Computed values

Compound & Space group & Case & Functional & Remark & Surface energy σ [J m⁻²] \\
\hline
MgC2(110) surface & #136 & 5.5 Å thick layer & r2SCAN & - & 0.79 \\
Mg2CdS3 & P-3m1 & (10-14) surface & r2SCAN & - & 0.45 \\
Y2CS(11-20) surface & #194 & 9.2 Å thick layer & r2SCAN & - & 1.64 \\
In3Al2AsSb4(100) surface & #5 & 5.0 Å thick layer & HSE06 & - & 0.72 \\
BeB2C2(231) surface & #59 & outermost layer BeB4, subsurface BeC4 and BeB4 & r2SCAN & - & 2.65 \\
La9Co2Pb3(10-10) surface & #164 & nonmagnetic calculation & r2SCAN & - & 0.70 \\
ordered Ta0.5Nb0.5(110) surface & #65 & - & r2SCAN & - & 2.56 \\
MgScCu2Ga2 & P-3m1 & (11-20) surface, 10.6 Å film & HISS+SOC & doubtful: it includes the strain energy of another functional's geometry & 1.48 \\
Sc3WRu4 & R-3m & (02-21) surface & r2SCAN & - & 2.57 \\
BaLaAg2O4(102) surface & #123 & - & r2SCAN & - & 0.62 \\
Hf6Fe5Co(001) surface & #71 & 19.8 Å thick layer & r2SCAN & doubtful & 2.20 \\
YPd6Sn(111) surface & #225 & - & PBEsol & - & 1.45 \\
La4NiBi2(112) surface & #122 & nonmagnetic calculation & PBEsol & - & 0.86 \\
Ba3Al2As4 & Pnma & (101) surface, ending in 2 Ba over BaAs & r2SCAN+rVV10 & - & 0.65 \\
Ir2SnSb4Te(100) surface & #58 & - & r2SCAN & - & 0.97 \\
NiIrO4(100) surface & #65 & outermost layer O, subsurface NiIrO2 & r2SCAN & - & 1.53 \\